## chalcopyrite LiInS2 in I-42d
PET-OMAD-S (machine-learned potential) results
shear modulus (Hill average): 15.51 GPa
Young's modulus (Hill average): 40.98 GPa
elastic constant C11: 48.12 GPa
elastic constant C12: 29.32 GPa
elastic constant C13: 33.87 GPa
elastic constant C33: 55.45 GPa

## tetragonal Ba1 Ca2 Pt1 Y1 in P4/mmm
PET-OMat-S (machine-learned potential) results
shear modulus (Hill average): 15.17 GPa
Young's modulus (Hill average): 39.12 GPa
elastic constant C11: 51.57 GPa
elastic constant C12: 15.28 GPa
elastic constant C13: 17.79 GPa
elastic constant C33: 79.79 GPa

## rhombohedral Al1 Pt1 Sr2 in R3m
MACE-MPA-0 (machine-learned potential) results
shear modulus (Hill average): 9.26 GPa
Young's modulus (Hill average): 24.57 GPa
elastic constant C11: 46.79 GPa
elastic constant C12: 27.24 GPa
elastic constant C13: 11.92 GPa
elastic constant C33: 29.49 GPa

## HFeOSe in Pm
PET-OMat-S (machine-learned potential) results
remark: doubtful: it relaxed to a cell whose proportions differ from the given one's by over 8%
shear modulus (Hill average): 11.24 GPa
Young's modulus (Hill average): 29.46 GPa
Poisson's ratio (Hill average): 0.310
longitudinal speed of sound in a polycrystal: 3.148 km/s
transverse speed of sound in a polycrystal: 1.651 km/s
elastic Debye temperature: 221.5 K